DFT results

| Compound | Space group | Theory | Hill shear modulus [GPa] | E$_{VRH}$ [GPa] | Single-crystal elastic constant C11 [GPa] | Single-crystal elastic constant C12 [GPa] | Single-crystal elastic constant C13 [GPa] | Single-crystal elastic constant C33 [GPa] |
|---|---|---|---|---|---|---|---|---|
| tetragonal AuInGeSe$_{4}$ | #82 | PET-OMat-S (machine-learned potential) | 18.85 | 46.41 | 45.99 | 24.68 | 18.21 | 45.17 |